Calculated properties

Within r2SCAN meta-GGA, La2Mg2BeSi3 (Amm2) is found to have a r2SCAN square-wire resistivity ρ (w = 8 nm, T = 300 K) of 46.2 micro-ohm cm.